{"formula": "Ba2CaP2", "sg": "P21/c", "xc": "G0W0@r2SCAN", "calculated smallest vertical QP gap minus fundamental QP gap (G₀W₀ without e–h interaction) [eV]": 0.00}